Computed values

With r²SCAN, we obtain for RuSi (ruthenium monosilicide) [Immm] a states at the Fermi level of 0.38 per eV per atom.

Experiment gives ZnAl2Se4 (chalcopyrite type, I-4) a density of 4.37 g/cm³. With r²SCAN, we obtain for ZnAl2Se4 [P-42m] a density of 4.317 g/cm³, a mean distance to the nearest neighbour of 2.417 Å, a lattice constant a of 5.449 Å, a lattice constant c of 5.638 Å and a mean distance from the Al site to its 4 nearest neighbours of 2.410 Å.

With r2SCAN+U+rVV10, we obtain for CsYVCl6 [P312] an electron mass (in the ab plane) of 3.7 m_e and an electron mass (along c) of 13 m_e.

Calculations on a Ta3Nb2Ru(123) slab [Imma] with r²SCAN yield a surface energy of 2.58 J/m².